{"compound": "monoclinic RuV2Te6", "space_group": "C2/c", "method": "r2SCAN+rVV10", "magnitude of m_s(V) with SOC [μB]": 1.83}
{"compound": "monoclinic Fe2Pd8Sb", "space_group": "C2/m", "method": "r2SCAN", "magnitude of m_s(Fe) with SOC [μB]": 3.50, "total spin mag. moment incl. SO coupling [μB per formula unit]": 8.32}
{"compound": "FrK2PtO2", "space_group": "Pnnm", "method": "r2SCAN", "magnitude of m_s(Pt) with SOC [μB]": 0.33, "magnitude of m_s(O) with SOC [μB]": 0.18, "total spin mag. moment incl. SO coupling [μB per formula unit]": 0.84}
{"compound": "monoclinic Na3Np2TcN6", "space_group": "C2/m", "method": "r2SCAN", "magnitude of m_s(Np) with SOC [μB]": 1.44, "magnitude of m_s(Tc) with SOC [μB]": 1.37}
{"compound": "rhombohedral BiFeO3", "space_group": "R3c", "method": "r2SCAN+U", "magnitude of m_s(Fe) with SOC [μB]": 3.89}
{"compound": "monoclinic Co3Ni2Pt4", "space_group": "C2/m", "method": "r2SCAN", "magnitude of m_s(Co) with SOC [μB]": 2.15, "magnitude of m_s(Ni) with SOC [μB]": 0.89, "magnitude of m_s(Pt) with SOC [μB]": 0.38, "total spin mag. moment incl. SO coupling [μB per formula unit]": 9.17}
{"compound": "Sr2BiFeO6", "space_group": "Fm-3m", "method": "r2SCAN+U", "magnitude of m_s(Fe) with SOC [μB]": 3.91}
{"compound": "monoclinic U2PtSi2", "space_group": "C2/m", "method": "r2SCAN", "magnitude of m_s(U) with SOC [μB]": 1.17}
{"compound": "tetragonal SrMg8Ir4", "space_group": "I4/mmm", "method": "r2SCAN", "magnitude of m_s(Ir) with SOC [μB]": 0.10}
{"compound": "ZnFeSnO4", "space_group": "Imma", "method": "r2SCAN", "magnitude of m_s(Fe) with SOC [μB]": 3.45}
{"compound": "tetragonal Y2Ni3IrAs4", "space_group": "P-4m2", "method": "r2SCAN", "magnitude of m_s(Ir) with SOC [μB]": 0.17}
{"compound": "Cs2MnI2Br4", "space_group": "I4/mmm", "method": "r2SCAN+U+rVV10", "magnitude of m_s(Mn) with SOC [μB]": 3.89, "magnitude of m_s(I) with SOC [μB]": 0.25, "total spin mag. moment incl. SO coupling [μB per formula unit]": 3.10}